Computed values

| crystal | space group | case | method | remark | (0/2-) defect level above the top of the valence band [eV] | (0/2-) defect level below the bottom of the conduction band [eV] | (2-/3-) defect level above the top of the valence band [eV] | (2-/3-) defect level below the bottom of the conduction band [eV] | (3-/4-) defect level above the top of the valence band [eV] | (3-/4-) defect level below the bottom of the conduction band [eV] |
|---|---|---|---|---|---|---|---|---|---|---|
| HfO2 | Pca21, #29 | palladium interstitial defect (Pd_i) | r2SCAN with HSE06 band edges | further charges may be stable | 4.74 | 1.34 | 5.22 | 0.86 | 5.75 | 0.33 |